{"compound": "monoclinic K₂AuAt", "space_group": "No. 11", "method": "r2SCAN+rVV10", "electron mass (along b) [m_e]": 0.28, "electron mass (at 2° from a) [m_e]": 0.62, "electron mass (at 2° from the normal to the ab plane) [m_e]": 4.6}
{"compound": "tetragonal W₂MnPtNi₂", "space_group": "No. 99", "system": "biaxial ε∥ = -1.6%, (100) plane", "method": "hybrid DFT (HSE06)", "magnetic moment [μB per atom]": 0.00}
{"compound": "In2SeS", "system": "sheet, two layers, parallel, S over a hollow", "method": "rev-vdW-DF2", "remark": "doubtful", "ionization energy [eV]": 5.86}
{"compound": "Ba6Sb3O", "space_group": "Cmc21", "method": "r2SCAN+rVV10", "states at the Fermi level [per eV per atom]": 0.25}
{"compound": "hexagonal Ca₃SbBO₃", "space_group": "No. 194", "method": "DFT (r2SCAN)", "mean longitudinal polar phonon [meV]": 42}
{"compound": "trigonal Th₂CH", "space_group": "No. 156", "method": "DFT (r2SCAN)", "mean Bader basin volume (Th) [Å³]": 26.3, "mean Bader basin volume (C) [Å³]": 16.5, "mean Bader basin volume (H) [Å³]": 8.3}
{"compound": "hexagonal ScRhSi", "space_group": "No. 189", "method": "MS1", "remark": "doubtful: it includes the strain energy of another functional's geometry", "formation energy [eV per atom]": -1.06}
{"compound": "tetragonal CoMoCu", "space_group": "No. 129", "system": "in the unit cell of TiMoCu", "method": "DFT (r2SCAN)", "remark": "without LO-TO splitting", "highest zone-center phonon [cm⁻¹]": 226}
{"compound": "ZnAs2", "space_group": "P21/c", "system": "Se on As's site, site 4e at 0.07 0.74 0.89, in the growth that favours it most", "method": "r2SCAN with HSE06 band edges", "formation energy with Fermi level at valence band top (charge +1) [eV]": 0.88, "formation energy with Fermi level at valence band top (charge -1) [eV]": 2.33}
{"compound": "rhombohedral CuPt₃O₈", "space_group": "No. 166", "system": "at a temperature of 600 K", "method": "r2SCAN+rVV10", "median free path (heat carriers) [nm]": 46, "median speed (heat carriers) [km/s]": 3.0, "median lifetime (heat carriers) [ps]": 13}
{"compound": "LaAl", "space_group": "P63/mmc", "system": "on the lattice of SrAl", "method": "DFT (r2SCAN)", "density of states within about 0.2 eV of the Fermi level [states/eV per atom]": 1.455}
{"compound": "orthorhombic TiVCSi", "space_group": "No. 25", "system": "neutral C vacancy, supercell of 32 atoms", "method": "DFT (r2SCAN)", "mean outward shift of the defect site's first shell of neighbours [Å]": 0.050, "largest shift of a host atom [Å]": 0.119}